TiCoAgCu (F-43m) by DFT (PBEsol) => cell volume (Z = 4) 214.2 Å³, volume per atom 13.39 Å³